First-principles data

formula & symmetry & functional & lowest Γ-point optical vibrational wavenumber [cm⁻¹] & frequency of the highest optical mode at the Γ point (LO–TO splitting included) [cm⁻¹] \\
\hline
ordered GeSe$_{0.25}$S$_{1.75}$ & C2/c & r²SCAN+rVV10 & -8 & 434 \\